Within r2SCAN+rVV10, monoclinic Ti2PoSe6 (space group #12) is found to have an E_exf per unit area of 17.4 meV Å⁻², an energy of exfoliation of 70 meV/atom and an interlayer binding energy for an energetically more favourable stacking of 19.3 meV Å⁻².
Within r2SCAN, monoclinic SrSeO3 (space group #11) is found to have a frequency of the strongest IR mode of 724 cm^-1, an integrated intensity of the strongest infrared absorption band of 668 km/mol, an IR intensity summed over all modes of 2263 km/mol and a highest polar longitudinal optical phonon frequency of 823 cm^-1.
orthorhombic W2Nb (space group #63) (+1.2% (100) biaxial strain) was studied in PET-OMAD-S (machine-learned potential), where its frequency of the lowest Γ-point optical mode (negative values denote imaginary frequencies) equals 119.2 cm^-1.
RuP2(010) [Pnnm] on a SrZrN2(10-14) [R-3m] substrate was studied in r2SCAN+rVV10, where its work per unit area to separate the interface into two free surfaces equals 1.10 J m-2, its minimum interfacial distance equals 1.64 Å and its dipole-induced potential shift at the interface equals 2.66 eV.
Within r2SCAN+SOC, p-type conduction in tetragonal Ba6Hf5S16 (space group #139) (remark: The undoped crystal's own electrons and holes change the coefficient by 10 μV/K or more up to 10¹⁹ per cm³ at 900 K, and the second set's often at heavier doping and lower temperature too. Those values, of which some even have their sign reversed, hang on the gap, and on giving electrons and holes the same relaxation time. r2SCAN usually makes a gap too narrow. HSE06 gives these bands a gap of 1.32 eV) is found to have a S (600 K, doping 1e+18 cm⁻³) of 704 μV K⁻¹, a S (600 K, doping 1e+19 cm⁻³) of 512 μV K⁻¹, a S (600 K, doping 1e+20 cm⁻³) of 314 μV K⁻¹ and a S (600 K, doping 1e+21 cm⁻³) of 119 μV K⁻¹.
Within r2SCAN, orthorhombic LaCoGa2 (space group #65) is found to have a magnitude of e²qQ/h at the Co site of 59.3 MHz and a maximum cobalt nuclear quadrupole resonance (NQR) frequency of 12.4 MHz.
Within r2SCAN+SOC, rhombohedral Mg3Ga2S6 (space group #146) is found to have an E_g (r2SCAN+SOC) of 2.57 eV.
Within r2SCAN, trigonal V2O2(CN2) (space group #164) is found to have a K_0 of 181 GPa.